r²SCAN gives NiIn2O4 in Imma an onset of strong absorption (10 per μm) of 2.613 eV, a reflectance at 589 nm of 16.71 %, a refractive index at 589 nm of 2.378, an extinction coefficient at 589 nm of 0.100, a refractive index at 193 nm of 1.681 and an extinction coefficient at 193 nm of 0.823.
TPSS predicts that SrTaNO2 in Pmc21 has an onset of strong absorption (10 per μm) of 2.727 eV, a reflectance at 589 nm of 22.74 %, a refractive index at 589 nm of 2.785, an extinction coefficient at 589 nm of 0.305, a refractive index at 193 nm of 1.699 and an extinction coefficient at 193 nm of 1.175.
r2SCAN+D3(BJ) predicts that TeO2H2 in P4/mmm (on the lattice of TeO2F2) has an onset of strong absorption (10 per μm) of 5.806 eV, a reflectance at 589 nm of 5.769 %, a refractive index at 589 nm of 1.632, an extinction coefficient at 589 nm of 0.000, a refractive index at 193 nm of 1.775 and an extinction coefficient at 193 nm of 0.201.
r²SCAN predicts that KNbO3 in Pm-3m (+1% uniaxial strain along [001], other dimensions held) has an onset of strong absorption (10 per μm) of 2.794 eV, a reflectance at 589 nm of 20.38 %, a refractive index at 589 nm of 2.646, an extinction coefficient at 589 nm of 0.000 and a refractive index at 193 nm of 1.620. In the lab, unstrained KNbO3 (Amm2) shows a refractive index of 2.33 (at 633 nm).
r2SCAN+rVV10 predicts that MoO2 in R3m has an onset of strong absorption (10 per μm) of 2.028 eV, a reflectance at 589 nm of 34.53 %, a refractive index at 589 nm of 3.767, an extinction coefficient at 589 nm of 0.539, a refractive index at 193 nm of 2.915 and an extinction coefficient at 193 nm of 0.782.
r2SCAN0 predicts that Rb2TiClBr5 in I4mm has an onset of strong absorption (10 per μm) of 4.033 eV, a reflectance at 589 nm of 10.08 %, a refractive index at 589 nm of 1.930, an extinction coefficient at 589 nm of 0.000, a refractive index at 193 nm of 1.494 and an extinction coefficient at 193 nm of 0.964.
HSEsol+SOC predicts that CaTiPb2O6 in F-43m has an onset of strong absorption (10 per μm) of 4.604 eV, a reflectance at 589 nm of 16.15 %, a refractive index at 589 nm of 2.344, an extinction coefficient at 589 nm of 0.000, a refractive index at 193 nm of 2.484 and an extinction coefficient at 193 nm of 1.640.
r2SCAN0 gives LaFeO3 in P4mm an onset of strong absorption (10 per μm) of 5.188 eV, a reflectance at 589 nm of 13.68 %, a refractive index at 589 nm of 2.174, an extinction coefficient at 589 nm of 0.000, a refractive index at 193 nm of 2.894 and an extinction coefficient at 193 nm of 0.075.
CAM-B3LYP gives TiGeO4 in I-4 an onset of strong absorption (10 per μm) of 9.749 eV, a reflectance at 589 nm of 3.617 %, a refractive index at 589 nm of 1.470, an extinction coefficient at 589 nm of 0.000, a refractive index at 193 nm of 1.573 and an extinction coefficient at 193 nm of 0.000.
LAK gives alpha-TeO2 in P41212 (+3% biaxial strain in the (001) plane) an onset of strong absorption (10 per μm) of 3.856 eV, a reflectance at 589 nm of 15.46 %, a refractive index at 589 nm of 2.296, an extinction coefficient at 589 nm of 0.000, a refractive index at 193 nm of 1.869 and an extinction coefficient at 193 nm of 1.368. Experiment gives unstrained TeO2 (P41212) a refractive index of 2.26 (at 633 nm).
r²SCAN gives Sc3AlO6 in R3 an onset of strong absorption (10 per μm) of 5.086 eV, a reflectance at 589 nm of 12.32 %, a refractive index at 589 nm of 2.082, an extinction coefficient at 589 nm of 0.000, a refractive index at 193 nm of 2.507 and an extinction coefficient at 193 nm of 0.976.
HSE06 gives ordered Sn0.5Ge0.5Se2 in I-4 (1 + 1 superlattice) an onset of strong absorption (10 per μm) of 2.828 eV, a reflectance at 589 nm of 23.22 %, a refractive index at 589 nm of 2.860, an extinction coefficient at 589 nm of 0.000, a refractive index at 193 nm of 1.996 and an extinction coefficient at 193 nm of 1.790.
PBEsol predicts that KInO2 in P6_3/mmc has an onset of strong absorption (10 per μm) of 3.483 eV, a reflectance at 589 nm of 13.26 %, a refractive index at 589 nm of 2.145, an extinction coefficient at 589 nm of 0.000, a refractive index at 193 nm of 2.150 and an extinction coefficient at 193 nm of 0.852.
r²SCAN gives KAlSe2O8 in P-3m1 (at 8 GPa) an onset of strong absorption (10 per μm) of 5.530 eV, a reflectance at 589 nm of 7.423 %, a refractive index at 589 nm of 1.749, an extinction coefficient at 589 nm of 0.000, a refractive index at 193 nm of 2.054 and an extinction coefficient at 193 nm of 0.364.